L10 NiCo by PBE => unit cell volume 21.80 Å³, number of formula units Z 1
SrIrRhS6 in P312 by HSE06 => unit cell volume (9 atoms) 177.3 Å³
RuZrSi in P-62m, #189 by r2SCAN => unit cell volume 142.9 Å³, number of formula units Z 3
Sb3AsTe6 in Cm, #8 by r2SCAN+D4 => unit cell volume (20 atoms) 640.0 Å³, volume per atom 32.00 Å³
AgSeO3 in P21/m, #11 by PBEsol => unit cell volume (Z = 4) 243.1 Å³, volume per atom 12.15 Å³
Pa15PbN16 in Im-3m, #229 by PBEsol => unit cell volume (Z = 2) 953.6 Å³, volume per atom 14.90 Å³
InFe2BiO6 in R3, #146 by r2SCAN+U => unit cell volume (hexagonal axes, Z = 3) 356.4 Å³
La2As in I4/mmm by r2SCAN => unit cell volume 347.3 Å³, number of formula units Z 4
In2AlAs2Bi in Cm, #8 by PET-OMat-S (machine-learned potential) => unit cell volume 365.4 Å³, number of atoms in the cell 12
TbAs in Fm-3m by SevenNet-0 (machine-learned potential) => unit cell volume 200.9 Å³, number of formula units Z 4
zirconium chloride in P2/c, #13 by PBEsol => unit cell volume (Z = 2) 305.4 Å³
Sr2CaAs2 in P-3m1, #164 by PET-MAD-S 1.6 (machine-learned potential) => unit cell volume 156.6 Å³, number of atoms in the cell 5